DFT results

1. orthorhombic Hf4Fe4Au2Rh2AlIn3 in Fmm2: HSE06 (remark: doubtful) conventional cell volume 1094 Å³, number of formula units Z 4, volume per atom 17.09 Å³
2. tetragonal Ba2HfO4 in I4/mmm: rSCAN conventional cell volume 231.6 Å³, number of formula units Z 2